Computed values

Rb₂UO₂Cl₄·2H₂O (P1̄, triclinic) / DFT-r2SCAN / static dielectric constant: 5.6